Within PET-OMat-S (machine-learned potential), calcium disilicide (CaSi₂) in P4₁32, #213 is found to have a unit-cell volume of 259.7 Å³, a number of atoms in the cell of 12 and a volume per atom of 21.64 Å³. Within r2SCAN, Sn₄As₃P in P4/mmm, #123 is found to have a cell volume V (8 atoms) of 185.8 Å³. Within PET-OMat-S (machine-learned potential), Ru5Ir in Amm2 is found to have a cell volume of 166.6 Å³ and a number of formula units Z of 2. Sr₂PbSiCl₂ in C2/c, #15 was studied in PET-MAD-S 1.6 (machine-learned potential), where its cell volume (Z = 4) equals 753.0 Å³. CrNi₈ in I4/mmm, #139 was studied in r²SCAN+rVV10, where its unit-cell volume (Z = 2) equals 190.8 Å³. La₃Ni₄Al₇ in C2/m, #12 was studied in r²SCAN+rVV10, where its volume of the conventional unit cell (Z = 2) equals 506.5 Å³ and its volume per atom equals 18.09 Å³. PuNi₃ in Pm3̄m, #221 was studied in PBEsol, where its cell volume equals 53.97 Å³ and its number of atoms in the cell equals 4. Co₃IrSi₄ in R3, #146 was studied in PBEsol, where its unit cell volume (hexagonal axes) equals 271.5 Å³ and its number of atoms in the cell equals 24.